Computed values

formula; space group; functional; remark; result
CsBi4Te6; C2/m; RPBE; it relaxed far from the starting structure; "cell volume 3679 Å³; number of formula units Z 8"
orthorhombic AuGaH4; #65; rev-vdW-DF2; -; "unit cell volume (Z = 2) 138.2 Å³; volume per atom 11.52 Å³"
tetragonal MgZnHg2Te4; #121; B3LYP; -; "cell volume V 562.1 Å³; number of formula units Z 2"
Cd2Si2AsP3; C2; r²SCANh; -; "conventional cell volume 348.3 Å³; number of formula units Z 2"
tetragonal NaMgSb; #129; PBE; -; "volume of the conventional unit cell 166.9 Å³; number of atoms in the cell 6"
hexagonal NbReSe2Te2; #187; rev-vdW-DF2; -; "unit cell volume 141.1 Å³; number of formula units Z 1"
hexagonal CaVGe3; #194; PBEsol; -; conventional cell volume (Z = 2) 182.2 Å³
rhombohedral Ga4PN3; #160; GFN1-xTB (tight binding); -; "cell volume V (hexagonal axes) 372.3 Å³; number of formula units Z 3"
monoclinic Hf2TiSnTe6S2; #10; rev-vdW-DF2; -; "cell volume 344.8 Å³; number of formula units Z 1"
trigonal Na2SrMgV2O8; #164; r2SCAN; -; "unit cell volume 180.9 Å³; number of formula units Z 1"
trigonal Sn4Zn4Se7Te; #156; r2SCAN; -; "conventional cell volume 485.2 Å³; number of formula units Z 1"
CdSnAs2; Ama2; MACE-MPA-0 (machine-learned potential); -; cell volume V (32 atoms) 950.5 Å³
BaCuGaSi2; I-4m2; HISS; -; unit cell volume (10 atoms) 197.1 Å³
Y2GaAl; P21/m; r2SCAN; -; "cell volume V 197.4 Å³; number of formula units Z 2; volume per atom 24.67 Å³"
monoclinic Cd3Mg3S2Te4; #6; PET-OMat-S+D3(BJ) (machine-learned potential); -; volume of the conventional unit cell (Z = 1) 361.6 Å³
RbBrF6; R-3m; r2SCAN; -; "cell volume (hexagonal axes) 397.9 Å³; number of atoms in the cell 24"
orthorhombic CuBe2GaS4; #31; PBE; -; "unit cell volume 267.2 Å³; number of formula units Z 2; volume per atom 16.70 Å³"
Ni3Ga4; C2/m; PBE; -; conventional cell volume (Z = 2) 207.1 Å³
trigonal Sn4SiS4Se6; #156; PET-OMat-S+D3(BJ) (machine-learned potential); -; "unit cell volume 353.3 Å³; number of formula units Z 1"
Sb2TeSe2; Pnma; r²SCAN+rVV10; -; "cell volume V 586.6 Å³; number of atoms in the cell 20"
rhombohedral AlGa3H12; #166; PBE; doubtful; "volume of the conventional unit cell (hexagonal axes) 595.6 Å³; number of atoms in the cell 48"
monoclinic CdIn2S2Se2; #5; PET-OMAD-S (machine-learned potential); -; "cell volume V 374.0 Å³; number of atoms in the cell 14"
monoclinic cesium trichlorochromate(II); #15; r²SCAN+U+rVV10; -; "unit cell volume 547.4 Å³; number of formula units Z 4"
orthorhombic Ni2GeSi; #26; PET-OMat-S (machine-learned potential); -; "unit cell volume 103.1 Å³; number of atoms in the cell 8"